| formula | symmetry | method | result |
|---|---|---|---|
| Zr3Ti2Ge3 | P63/mcm, #193 | PET-OMat-S (machine-learned potential) | unit cell volume (Z = 2) 292.2 Å³ |
| Ga5AlP6 | P3m1, #156 | r2SCAN+D4 | unit cell volume 241.0 Å³; number of formula units Z 1 |
| LuZrPtAu3 | Cm, #8 | SevenNet-l3i5 (machine-learned potential) | cell volume (12 atoms) 233.7 Å³ |
| TiMo4Ru | C2/m | PET-OMat-S (machine-learned potential) | cell volume V 185.8 Å³; number of atoms in the cell 12 |
| SnCSi6 | P-42m, #111 | PBE | unit cell volume 152.0 Å³; number of atoms in the cell 8 |
| Cs2SnICl3 | Cmc21, #36 | r2SCAN+rVV10 | unit cell volume (Z = 4) 1111 Å³; volume per atom 39.67 Å³ |
| Na2BeH4 | P-3m1, #164 | r²SCAN | cell volume V 153.6 Å³; number of formula units Z 2 |
| LiCa2PO | P4/mmm, #123 | MACE-MPA-0 (machine-learned potential) | unit cell volume (5 atoms) 88.05 Å³; volume per atom 17.61 Å³ |
| SrGaP | Cmcm, #63 | r²SCAN | unit-cell volume 296.4 Å³; number of formula units Z 4 |
| YAlO3 perovskite | - | HSE06 | unit cell volume 202.6 Å³; number of atoms in the cell 20; volume per atom 10.13 Å³ |
| GdPd2In | Immm, #71 | PET-OMat-S (machine-learned potential) | volume of the conventional unit cell 160.8 Å³; number of atoms in the cell 8 |
| TiNi5Ge | I4mm | r²SCAN | cell volume V (84 atoms) 965.2 Å³ |
| Ni4CoAl5 | P4/mmm, #123 | HSE06 | volume of the conventional unit cell (Z = 1) 116.3 Å³ |
| Ge2As2S6ClF | Cm, #8 | HSE06+D3 | conventional cell volume 609.8 Å³; number of atoms in the cell 24; volume per atom 25.41 Å³ |
| Sc3Pd4Zn2 | C2/m | vdW-DF | volume of the unit cell (Z = 2) 323.8 Å³; volume per atom 17.99 Å³ |
| tetragonal SrHfO3 | - | SevenNet-l3i5 (machine-learned potential) | cell volume V 278.4 Å³; number of atoms in the cell 20 |
| Ga4P2BiSb | P-4m2 | PET-OMAD-S (machine-learned potential) | unit cell volume (Z = 1) 197.1 Å³ |
| L10 PdAu | P4/mmm | EAM (force field) | cell volume (2 atoms) 31.66 Å³ |
| Sr2PrY2As4Br | R-3m, #166 | r2SCAN+rVV10 | volume of the unit cell (hexagonal axes, 30 atoms) 839.4 Å³; volume per atom 27.98 Å³ |
| orthorhombic LaTaO4 | - | PBEsol | unit cell volume 323.8 Å³; number of formula units Z 4 |
| CsRbMgSe2 | P-4m2 | PBEsol | conventional cell volume 172.7 Å³; number of formula units Z 1 |
| Ag6Te2Se6BrCl | R3m | PET-OMAD-S (machine-learned potential) | unit cell volume (hexagonal axes) 1307 Å³; number of formula units Z 3; volume per atom 27.24 Å³ |
| Sn5SbAs6 | Cm, #8 | PBE | volume of the conventional unit cell 628.3 Å³; number of atoms in the cell 24 |
| TiSiO4 | I-4m2, #119 | PBEsol | cell volume V 120.7 Å³; number of atoms in the cell 12 |
| ScCd2TaO6 | P4/mmm, #123 | PBEsol | conventional cell volume 127.3 Å³; number of formula units Z 1 |
| Sr12Ga14O33 | I-4, #82 | r²SCAN | unit cell volume (Z = 2) 2007 Å³ |
| LuTaO4 | Pc, #7 | PBEsol | cell volume 144.5 Å³; number of atoms in the cell 12 |
| Hf3Mo2WN6 | R32 | r2SCAN+SOC | conventional cell volume (hexagonal axes) 453.3 Å³; number of formula units Z 3; volume per atom 12.59 Å³ |
| MnPt5 | P2/m | HSEsol | cell volume 88.36 Å³; number of atoms in the cell 6 |
| YC | Cmcm | HSE03 | unit cell volume (Z = 4) 128.2 Å³ |
| W4Ru | I4/m, #87 | PBEsol | cell volume V 153.2 Å³; number of atoms in the cell 10 |
| Hf2Al | I4/mcm, #140 | PBE | cell volume (Z = 4) 244.8 Å³ |